First-principles data

According to r²SCAN, D019 YMg3 (P63/mmc) has a unit cell volume (8 atoms) of 200.5 Å³. At the HSE06+D3 level, 1T-tin diselenide shows a unit cell volume (3 atoms) of 79.68 Å³ and a volume per atom of 26.56 Å³. At the PET-MAD-S 1.6 (machine-learned potential) level, HP3-silicon disulfide shows a unit cell volume (Z = 4) of 268.3 Å³. According to PET-OMAD-S (machine-learned potential), Ag2 Hf1 O6 W1 (#148) has a unit cell volume (hexagonal axes, Z = 3) of 361.2 Å³. According to GGA-PBEsol, PtGaAl (F-43m) has a unit cell volume of 205.7 Å³ and a number of formula units Z of 4. At the HSEsol level, Ag3 Au3 In5 Pd1 (#156) shows a unit cell volume (12 atoms) of 252.3 Å³. At the GGA-PBEsol level, aluminum selenide (Al2Se3) (#44) shows a unit cell volume of 245.7 Å³, a number of atoms in the cell of 10 and a volume per atom of 24.57 Å³. According to r²SCAN, B6 Nb4 V1 (#65) has a unit cell volume (Z = 2) of 230.0 Å³. According to r²SCAN, Mo7 Rh6 (#166) has a unit cell volume (hexagonal axes, 39 atoms) of 586.6 Å³. At the r²SCAN level, half-Heusler TbNiSb (#216) shows a unit cell volume of 254.0 Å³ and a number of formula units Z of 4. At the r²SCAN+rVV10 level, Al31 Bi16 Co1 P16 (#5) shows a unit cell volume of 3233 Å³ and a number of atoms in the cell of 128. At the MACE-MPA-0 (machine-learned potential) level, CoVS3 (P21/m) shows a unit cell volume of 154.3 Å³, a number of formula units Z of 2 and a volume per atom of 15.43 Å³.